Computed values

AgGaSeTe (space group No. 24)
functional: G0W0 from r²SCAN (with r²SCAN's spin-orbit coupling added)
calculated minimum direct band gap (G0W0+SOC): 1.23 eV
lowest direct bandgap relative to the fundamental bandgap (one-shot GW with spin-orbit interaction): 0.00 eV

Li₂Sb (space group No. 190)
functional: r²SCAN+SOC
remark: The undoped crystal's own electrons and holes change the coefficient by 10 μV/K or more up to 10²¹ per cm³ at 300 K, up to 10²¹ at 600 K and up to 10²¹ at 900 K, and the second set's often at heavier doping and lower temperature too. Those values, of which some even have their sign reversed, hang on the overlap, and on giving electrons and holes the same relaxation time. r2SCAN can close a real gap. HSE06 gives these bands no gap
ratio of a-axis electrical conductivity to relaxation time at 300 K without doping: 7.1 ×10¹⁸ per Ω m s
ratio of a-axis electrical conductivity to relaxation time at 600 K without doping: 6.8 ×10¹⁸ per Ω m s
ratio of a-axis electrical conductivity to relaxation time at 900 K without doping: 6.9 ×10¹⁸ per Ω m s
intrinsic c-axis conductivity per unit relaxation time (σc/τ) at T = 300 K: 480 ×10¹⁸ per Ω m s
intrinsic c-axis conductivity per unit relaxation time (σc/τ) at T = 600 K: 500 ×10¹⁸ per Ω m s
intrinsic c-axis conductivity per unit relaxation time (σc/τ) at T = 900 K: 520 ×10¹⁸ per Ω m s